DFT results

DFT (r2SCAN) gives Sb2O5 [C2/c] a bulk modulus of 151 GPa.
hybrid DFT (HSE06) gives interstitial F in CaF2 [Fm-3m] a net spin moment (charge 0) of 1 μB and a net spin moment (charge -1) of 0 μB.
r²SCAN50 gives CsErS2 [R-3m, #166] a volume of 28.5 Å³ per atom.
DFT (r2SCAN) gives La2Rh [R-3m, #166] a shear modulus of 13.2 GPa, a Young's modulus of 33.9 GPa, a Poisson ratio of 0.29, a density of 6.55 g/cm³, a hydrostatic bulk modulus of 19.9 GPa and a universal anisotropy index of 2.3.
r²SCAN+U gives NiSnO3 [R-3, #148] (at 600 K) a frequency below which heat is carried (50%) of 66 cm-1 and a frequency below which heat is carried (90%) of 201 cm-1.
hybrid DFT (HSE06) gives La2NiCu [Amm2] a density of states within about 0.2 eV of the Fermi level of 0.732 states/eV per atom and a mean Fermi velocity of 4.144 10⁵ m/s.
r²SCAN+U+rVV10 predicts that Bi2Fe2O5 [P-3, #147] has a density of 8.04 g/cm³, an energy above competing phases of 93 meV/atom and a states at Fermi level of 0.05 per eV per atom.
DFT (r2SCAN) predicts that Pt4GaAl3 [R3, #146] has a reflectance (450 nm) of 50 %, a reflectance (550 nm) of 48 %, a reflectance (633 nm) of 49 % and a reflectance (650 nm) of 51 %.